DFT results

When SrMnOS (No. 36) is calculated with r²SCAN, the C44 is 21.7 GPa, the C55 is 22.2 GPa and the C66 is 41.8 GPa.

When Zn₃GaO₄ (No. 121) is calculated with r²SCAN, the C11 is 178 GPa, the C12 is 125 GPa, the C13 is 124 GPa, the C33 is 178 GPa, the C44 is 55.2 GPa and the C66 is 55.1 GPa.

We ran r²SCAN on La₂InAl₂ (No. 127) and found that its C11 is 74.8 GPa, its C12 is 35.6 GPa, its C13 is 42.3 GPa, its C33 is 96.7 GPa, its C44 is 51.2 GPa and its C66 is 8.4 GPa.

We ran r²SCAN on SnTa₂O₆ (No. 12) and found that its C11 is 156 GPa, its C12 is 84.9 GPa, its C13 is 72.8 GPa, its C22 is 266 GPa, its C23 is 51.3 GPa and its C33 is 124 GPa.

We ran r²SCAN on LaAl(PO₄)₂ (No. 147) and found that its C15 is 3.5 GPa.

When YCu₄Ge₂ (No. 65) is calculated with r²SCAN, the C11 is 204 GPa, the C12 is 102 GPa, the C13 is 46.0 GPa, the C22 is 166 GPa, the C23 is 97.7 GPa and the C33 is 200 GPa.

We ran r²SCAN on Ca₂AuZn₆ (No. 164) (remark: elastically unstable) and found that its C11 is 94.0 GPa, its C12 is 46.0 GPa, its C13 is 60.6 GPa, its C33 is 94.9 GPa, its C44 is 25.1 GPa and its C14 is 27.1 GPa.

When La₄Ir₂Pd (No. 12) is calculated with r²SCAN, the C44 is 22.3 GPa, the C55 is 14.2 GPa, the C66 is 16.2 GPa, the C15 is -4.2 GPa, the C25 is 0.0 GPa and the C35 is -3.1 GPa.

When barium indium oxide (Ba₂In₂O₅) (No. 25) is calculated with r²SCAN, the C44 is 42.8 GPa, the C55 is 53.2 GPa and the C66 is 59.1 GPa.

When MgCd₃(SeO₃)₄ (No. 2) is calculated with r²SCAN, the C45 is 4.8 GPa, the C46 is -0.4 GPa and the C56 is -3.0 GPa.

We ran r²SCAN on K2NdP5O15 (Cc) and found that its C11 is 84.4 GPa, its C12 is 39.7 GPa, its C13 is 37.0 GPa, its C22 is 74.9 GPa, its C23 is 28.7 GPa and its C33 is 102 GPa.

When farringtonite tribasic magnesium phosphate (No. 14) is calculated with r²SCAN, the C44 is 52.1 GPa, the C55 is 38.1 GPa, the C66 is 42.7 GPa, the C15 is -3.6 GPa, the C25 is -0.9 GPa and the C35 is -16.6 GPa.

When chalcopyrite BeGeN₂ is calculated with r²SCAN, the C11 is 337 GPa, the C12 is 142 GPa, the C13 is 142 GPa, the C33 is 362 GPa, the C44 is 207 GPa and the C66 is 205 GPa.

When TlCu₂S₂ (No. 139) is calculated with r²SCAN, the C11 is 92.6 GPa, the C12 is 29.6 GPa, the C13 is 30.1 GPa, the C33 is 65.9 GPa, the C44 is 14.2 GPa and the C66 is 19.2 GPa.

We ran r2SCAN+rVV10 on C₇H₄AgNO₂S₂ (No. 14) and found that its C44 is 7.4 GPa, its C55 is 6.6 GPa, its C66 is 8.3 GPa, its C15 is 2.2 GPa, its C25 is 1.4 GPa and its C35 is -1.6 GPa.

When Ni4Pt7 (P-1) is calculated with r²SCAN, the C11 is 356 GPa, the C12 is 173 GPa, the C13 is 162 GPa, the C22 is 349 GPa, the C23 is 171 GPa and the C33 is 339 GPa.

We ran r²SCAN on BiAl(PO₄)₂ (No. 12) and found that its C46 is -7.2 GPa.

When Sr₂MnMoN₄ (No. 59) is calculated with r²SCAN (remark: elastically unstable), the C44 is -18.1 GPa, the C55 is 38.2 GPa and the C66 is 58.3 GPa.

When LaIr2Zn2B (P4/mmm) is calculated with r²SCAN, the C11 is 374 GPa, the C12 is 96.8 GPa, the C13 is 60.7 GPa, the C33 is 246 GPa, the C44 is 72.6 GPa and the C66 is 104 GPa.

When MnC12N4H8Se2Cl2 (P-1) is calculated with r2SCAN+rVV10, the C24 is 2.8 GPa, the C25 is 0.0 GPa, the C26 is 5.4 GPa, the C34 is 8.0 GPa, the C35 is -4.4 GPa and the C36 is 0.6 GPa.

We ran r²SCAN on MnPd₃ (No. 139) and found that its C11 is 194 GPa, its C12 is 138 GPa, its C13 is 143 GPa, its C33 is 202 GPa, its C44 is 80.3 GPa and its C66 is 85.8 GPa.

We ran r2SCAN+rVV10 on La₃IrNSe (No. 11) and found that its C11 is 70.3 GPa, its C12 is 42.1 GPa, its C13 is 29.5 GPa, its C22 is 108 GPa, its C23 is 28.1 GPa and its C33 is 73.9 GPa.

When Mg3NiRh2 (Cmmm) is calculated with r²SCAN, the C44 is 80.2 GPa, the C55 is 80.9 GPa and the C66 is 44.4 GPa.

We ran r2SCAN+rVV10 on C₂₈H₃₈Br₂Cu₂N₂P₂PtS₂ (No. 2) and found that its C11 is 17.1 GPa, its C12 is 8.3 GPa, its C13 is 6.2 GPa, its C22 is 20.1 GPa, its C23 is 10.2 GPa and its C33 is 15.5 GPa.